formula & space group & theory & cell volume V [Å³] & number of atoms in the cell \\
\hline
ordered GeSe0.5Te0.5 & Pmm2, orthorhombic & r²SCAN & 102.9 & 4 \\